Computed values

formula & symmetry & case & method & remark & result \\
\hline
Ce3Li4Se8Zr & #166 & - & r²SCAN & - & magnetization 0.12 T; spin polarization ratio at the Fermi level 96 % \\
Ag3Sn(001) [Pmmn]/hafnium(10-11) [P63/mmc] stack & - & - & r2SCAN+rVV10 & - & ideal work of separation (W_sep) 2.95 J/m²; shortest film–substrate distance 2.90 Å; contact potential 0.493 eV \\
Mn2Ni3Ga & P-3m1 & - & r2SCAN with spin–orbit coupling & - & MAE -0.013 meV per magnetic atom; magnetization due to electron spin 1.52 T \\
RbLi2BN2 & I4/mmm & - & r2SCAN shifted to the HSE06 gap & - & ordinary refractive index at 589 nm 1.83; c-axis refractive index at 589 nm 2.07 \\
Cr4GaLiSe8 & #216 & - & r²SCAN & - & mean net atomic charge of Li from Bader analysis 0.88 e; mean net atomic charge of Ga from Bader analysis 1.09 e; mean net atomic charge of Cr from Bader analysis 1.27 e; mean net atomic charge of Se from Bader analysis -0.88 e \\
AlCaSiZn2 & #119 & point defect v_{Ca}^{0}, relative to the pure elements, supercell of 25 atoms & HSE & doubtful: it includes the strain energy of another functional's geometry & formation energy E_f 2.74 eV \\
ThOs2Si2 & I4/mmm & - & r²SCAN & - & ħω_ph at 50% of cumulative ρ(77 K) 11 meV \\
CSiSn6 & #156 & +0.75% biaxial strain parallel to (0001) & PET-OMat-S (machine-learned potential) & - & frequency of the lowest Γ-point optical mode (negative values denote imaginary frequencies) 15.27 cm-1 \\
Cu2S2Sn & #6 & - & r2SCAN shifted to the HSE06 gap & - & n(0) 3.17; ion-clamped dielectric constant 10.0; refractive index at 589 nm 3.78; long-wavelength birefringence 0.173; optical anisotropy Δn (589 nm) 0.178; direct absorption onset at α = 1 μm⁻¹ 1.52 eV \\
AgMg4Zr & #123 & - & r²SCAN & - & real permittivity ε′ at 633 nm -4.6; imaginary part of the dielectric function at 633 nm 27 \\
AsSe3Sn4 & #139 & - & r2SCAN+rVV10 & - & absorptive part of the interband relative permittivity at 0.5 eV 51; absorptive part of the interband relative permittivity at 0.75 eV 22; absorptive part of the interband relative permittivity at 1 eV 19; absorptive part of the interband relative permittivity at 1.25 eV 18; absorptive part of the interband relative permittivity at 1.5 eV 27; absorptive part of the interband relative permittivity at 2 eV 43 \\
FeHfTi & #74 & - & r²SCAN & - & average Bader volume of Hf 17.2 Å³; average Bader volume of Ti 12.9 Å³; average Bader volume of Fe 19.1 Å³ \\